Calculated properties

1. NbTaMgO6 (P21212, #18): DFT-r2SCAN calculated band gap 4.21 eV
2. Ag7Rh (Fm-3m, #225): DFT-r2SCAN electronic DOS at the Fermi energy 0.39 per eV per atom
3. RbKMgCl4 (I4mm): r2SCAN+rVV10 formation energy from the elements -2.29 eV/atom
4. ZrLa2Te5 (Pnma, #62): r2SCAN+rVV10 5d-projected electron count per La site in the occupied bands 1.9, 4f-projected electron count per La site in the occupied bands 0.2, normalized first moment of the occupied La 4f projected density of states about the VBM -1.81 eV, 4d-projected electron count per Zr site in the occupied bands 2.8, normalized first moment of the occupied Zr 4d projected density of states about the VBM -2.66 eV, 5s-projected electron count per Te site in the occupied bands 1.7